* amorphous Sb39Ge9Se52: r2SCAN with HSE06's shift (remark: a learned potential made the glass; this method failed a lab check: Tauc gap, between like materials) computed Tauc gap 1.006 eV
* a-Hf0.59Zr0.35Ba0.06O1.94: r2SCAN with HSE06's shift (remark: a learned potential made the glass) computed Tauc gap 5.229 eV, refractive index at 633 nm 2.100
* a-Nb0.34Te0.66O2.17: r2SCAN with HSE06's shift (remark: a learned potential made the glass) computed Tauc gap 3.561 eV, refractive index at 633 nm 2.188
* a-Hf0.59La0.24Al0.17O1.795: r2SCAN with HSE06's shift (remark: a learned potential made the glass) computed Tauc gap 5.498 eV, refractive index at 633 nm 2.016
* a-Sb33Se11Si25Te31: r2SCAN with HSE06's shift (remark: a learned potential made the glass; this method failed a lab check: Tauc gap, between like materials) computed Tauc gap 0.753 eV
* a-Sn0.51Ga0.3Hf0.19O1.85: r2SCAN with HSE06's shift (remark: a learned potential made the glass) computed Tauc gap 3.023 eV, refractive index at 633 nm 2.016
* amorphous Al61Si32Hf7 oxide: r2SCAN with HSE06's shift (remark: a learned potential made the glass) computed Tauc gap 5.952 eV, refractive index at 633 nm 1.639
* a-La0.52Nb0.34Ga0.14O1.84: r2SCAN with HSE06's shift (remark: a learned potential made the glass) computed Tauc gap 4.681 eV, refractive index at 633 nm 2.081
* a-Hf0.5Pb0.5O1.5: r2SCAN with HSE06's shift (remark: a learned potential made the glass) computed Tauc gap 3.157 eV, refractive index at 633 nm 2.277
* a-Hf0.54Zr0.46O2: r2SCAN with HSE06's shift (remark: a learned potential made the glass) computed Tauc gap 5.234 eV, refractive index at 633 nm 2.127
* a-Al0.74Hf0.26O1.63: r2SCAN with HSE06's shift (remark: a learned potential made the glass) computed Tauc gap 5.864 eV, refractive index at 633 nm 1.802
* amorphous Hf57Ta22Al21 oxide: r2SCAN with HSE06's shift (remark: a learned potential made the glass) computed Tauc gap 4.988 eV, refractive index at 633 nm 2.046
* amorphous Si34Se66: r2SCAN with HSE06's shift (remark: a learned potential made the glass; this method failed a lab check: Tauc gap, between like materials) computed Tauc gap 2.580 eV
* a-Ti0.77Ba0.23O1.77: r2SCAN with HSE06's shift (remark: a learned potential made the glass) computed Tauc gap 4.330 eV, refractive index at 633 nm 2.184
* a-Si0.68B0.24Al0.08O1.84: r2SCAN with HSE06's shift (remark: a learned potential made the glass) computed Tauc gap 7.63 eV, refractive index at 633 nm 1.474
* a-Hf0.81Ta0.12Al0.07O2.025: r2SCAN with HSE06's shift (remark: a learned potential made the glass) computed Tauc gap 5.07 eV, refractive index at 633 nm 2.092
* amorphous Si89Ba11 oxynitride with 75% N: r2SCAN with HSE06's shift (remark: a learned potential made the glass) computed Tauc gap 4.545 eV, refractive index at 633 nm 1.910
* a-Sn0.64Si0.2Zn0.16O1.84: r2SCAN with HSE06's shift (remark: a learned potential made the glass) computed Tauc gap 2.61 eV, refractive index at 633 nm 1.945
* amorphous Hf85Mg10Al5 oxide: r2SCAN with HSE06's shift (remark: a learned potential made the glass) computed Tauc gap 5.520 eV, refractive index at 633 nm 2.060